* cubic Sc2O3, point defect H_{i}: HSE06 hybrid DFT (+/-) level relative to the valence band maximum 3.79 eV, (+/-) level's depth below the conduction band minimum 1.92 eV